Simulation summary

tetragonal MgHf$_2$In (P4/mmm) by r²SCAN => unit cell volume 84.89 Å³, number of atoms in the cell 4
ScNbO4 (I41/a) by r²SCAN => unit-cell volume (24 atoms) 263.3 Å³, volume per atom 10.97 Å³
tetragonal CoAl$_8$ (I4/mmm) by HSE06 => cell volume 269.9 Å³, number of formula units Z 2
indium(III) antimonide-I by r2SCAN+rVV10 => cell volume 277.4 Å³, number of atoms in the cell 8